When KRbPd3Te4 (space group Fdd2) is calculated with r²SCAN, the volume of the conventional unit cell (72 atoms) is 2254 Å³.

When C2 Ge1 Pb3 (space group I$\bar{4}$m2) is calculated with PET-MAD-S 1.6 (machine-learned potential), the cell volume V (12 atoms) is 257.8 Å³ and the volume per atom is 21.48 Å³.

We ran r²SCAN on Ni1 Pd1 Zr2 (space group Pmc2$_1$) and found that its cell volume is 142.7 Å³, its number of formula units Z is 2 and its volume per atom is 17.84 Å³.

When TiNbS4 (space group C2/m) is calculated with optB86b-vdW, the cell volume (12 atoms) is 227.3 Å³ and the volume per atom is 18.94 Å³.

We ran r2SCAN+rVV10 on LaV2ReO10 (space group I4/m) and found that its unit cell volume is 1068 Å³, its number of formula units Z is 4 and its volume per atom is 19.08 Å³.

We ran WC on delafossite copper scandium oxide (space group R$\bar{3}$m) and found that its unit cell volume (hexagonal axes, Z = 3) is 150.5 Å³.

When Fe3 Ga2 Ru1 (space group P1) is calculated with r²SCAN, the unit cell volume is 156.1 Å³, the number of atoms in the cell is 12 and the volume per atom is 13.01 Å³.

We ran GGA-PBEsol on Be2 C2 Ta1 V1 (space group P$\bar{6}$m2) and found that its cell volume is 51.00 Å³ and its number of atoms in the cell is 6.

When Na2PbF6 (space group P-31m) is calculated with r2SCAN+rVV10, the unit cell volume is 133.7 Å³ and the number of formula units Z is 1.

When Ac2 Fe1 Na1 Se6 (space group Fm$\bar{3}$m) is calculated with r²SCAN, the unit-cell volume is 1005 Å³, the number of formula units Z is 4 and the volume per atom is 25.12 Å³.

We ran r2SCAN+U on Ba2 Co1 O6 U1 (space group Fm$\bar{3}$m) and found that its unit-cell volume is 591.6 Å³, its number of formula units Z is 4 and its volume per atom is 14.79 Å³.

We ran r2SCAN+rVV10 on Cl3 S1 Tc1 (space group P1) and found that its unit cell volume is 497.6 Å³ and its number of formula units Z is 4.